| crystal | symmetry | system | method | remark | result |
|---|---|---|---|---|---|
| Hf$_5$FeCo$_4$ | P4/mmm, tetragonal | - | r2SCAN | - | net magnetic moment 0.41 μB per atom |
| Rb$_2$OsF$_8$ | Imm2, orthorhombic | - | HSE06 | - | calculated band gap 3.24 eV |
| Sr$_3$Fe$_2$TiO$_9$ | P$\bar{3}$m1, trigonal | - | r2SCAN+U | - | magnetisation 0.54 T; spin polarisation at Fermi level 59 % |
| Pb3O2(SO4) | Cmcm | - | r2SCAN+rVV10 | - | mean electron effective mass 0.84 electron masses |
| CaAg$_2$SiTe$_4$ | I$\bar{4}$2m, tetragonal | - | r2SCAN+rVV10 | - | distance to the next valence band 0.39 eV |
| Rb$_2$PbCr$_2$O$_8$ | R$\bar{3}$m, rhombohedral | - | r2SCAN | - | energy above hull 0.0 meV/atom; cohesive energy 4.60 eV/atom; density 4.85 g/cm³; formation energy with spin-orbit coupling -1.951 eV/atom |
| La$_2$NiSn$_2$ | C2/m, monoclinic | - | r2SCAN | - | states at the Fermi level per eV per atom of its element (La 5d) 0.82; states at the Fermi level per eV per atom of its element (La 4f) 0.052; states at the Fermi level per eV per atom of its element (Ni 3d) 0.44; states at the Fermi level per eV per atom of its element (Sn 5s) 0.012; states at the Fermi level per eV per atom of its element (Sn 5p) 0.23 |
| Y$_3$Rh$_2$Ge$_7$ | Cmmm, orthorhombic | - | r2SCAN | - | interband ε2 (3 eV) 14; interband ε2 (5 eV) 9.3 |
| Cu$_3$TaTe$_3$Se | R3m, rhombohedral | - | HSE06 | - | calculated least direct gap 2.38 eV; calculated band gap with spin-orbit coupling 1.61 eV; calculated least direct gap with spin-orbit coupling 2.36 eV |
| V$_6$MnRh | Amm2, orthorhombic | - | r2SCAN | - | states at the Fermi level per eV per atom of its element (V 3d) 0.53; states at the Fermi level per eV per atom of its element (Mn 3d) 0.38; states at the Fermi level per eV per atom of its element (Rh 4d) 0.20 |
| MgAuSb | F$\bar{4}$3m, cubic | ε$_{biax}$ = -2% in the (001) plane | PBEsol | - | density of states within about 0.2 eV of the Fermi level 0.172 states/eV per atom; mean Fermi velocity 6.944 10⁵ m/s; energy relative to the unstrained cell 5.229 meV/atom; mean in-plane stress, positive in tension -1.857 GPa |
| BiScO3 | R3c | F on O's site, in the growth that favours it most | r2SCAN with HSE06 band edges | - | formation energy with Fermi level at valence band top (charge +1) -2.05 eV; formation energy with Fermi level at valence band top (charge 0) 1.39 eV; formation energy with Fermi level at valence band top (charge -1) 4.98 eV |
| Nb$_5$P$_3$ | Pnma, orthorhombic | - | r2SCAN | - | volume 15.8 Å³ per atom |
| CaCu$_2$F$_{12}$ | P$\bar{4}$m2, tetragonal | - | HSE06 | - | calculated least direct gap 2.07 eV; calculated band gap with spin-orbit coupling 2.06 eV |
| BaTe3O8 | C2/c | electrons | HSE06 + spin-orbit coupling | - | Seebeck coefficient at 300 K (doping 1e+18 per cm³) -501 μV/K; Seebeck coefficient at 300 K (doping 1e+19 per cm³) -314 μV/K; Seebeck coefficient at 300 K (doping 1e+20 per cm³) -177 μV/K; Seebeck coefficient at 300 K (doping 1e+21 per cm³) -54 μV/K |
| Ba$_3$Pd$_8$Ag | R3m, rhombohedral | - | r2SCAN | - | interband ε2 (0.5 eV) 48; interband ε2 (0.75 eV) 23; interband ε2 (1 eV) 21; interband ε2 (1.25 eV) 19; interband ε2 (1.5 eV) 17; interband ε2 (2 eV) 17 |
| Zn$_2$Co$_3$IrS$_8$ | P$\bar{4}$3m, cubic | - | HSE06 | - | bulk modulus in HSE06 117 GPa; shear modulus in HSE06 62 GPa; Young's modulus in HSE06 158 GPa |
| Pd$_7$Pt$_4$Cu | P$\bar{3}$m1, trigonal | - | r2SCAN | - | states at the Fermi level per eV per atom of its element (Pd 4d) 1.55; states at the Fermi level per eV per atom of its element (Pt 5d) 1.49; states at the Fermi level per eV per atom of its element (Cu 3d) 0.36 |
| Ca$_3$InAs$_3$ | Pnma, orthorhombic | - | r2SCAN+rVV10 | - | elastic constant (C11) 83.4 GPa; elastic constant (C12) 31.3 GPa; elastic constant (C13) 32.3 GPa; elastic constant (C22) 111 GPa; elastic constant (C23) 31.7 GPa; elastic constant (C33) 70.3 GPa |
| Sc$_3$Se$_4$ | Cmmm, orthorhombic | - | r2SCAN | - | plasma energy 3.4 eV; root mean square Fermi speed 0.59 ×10⁶ m/s; coupling weighted logarithmic mean phonon energy 21 meV; coupling weighted root mean square phonon energy 22 meV; lambda times mean square phonon energy 120 meV²; phonon energy below which half of lambda lies 21 meV |
| HfSnGe$_2$O$_8$ | Cmmm, orthorhombic | - | HSE06 | - | calculated band gap 3.74 eV |
| tetragonal NbAs(001) contact to cubic AgSbF$_6$(100) | - | - | r2SCAN+rVV10 with HSE06 band edges | this method failed a lab check: a barrier's change between two metals on one substrate | hole barrier 3.21 eV |
| SnGe$_4$C | Cm, monoclinic | -1% strain applied along the [001] axis | r2SCAN | - | lattice constant a 12.83 Å; lattice constant b 3.835 Å; lattice constant c 5.439 Å; density 5.750 g/cm³; mean distance to the nearest neighbour 2.205 Å; shortest distance from C to its first shell of neighbours 1.989 Å |
| C$_8$H$_{34}$Al$_2$N$_6$O$_{16}$P$_4$ | P$\bar{1}$, triclinic | - | r2SCAN+rVV10 | - | formation energy -1.05 eV per atom |